monoclinic RhSi in P2_1/c / AM05 / unit cell volume (Z = 4): 102.6 Å³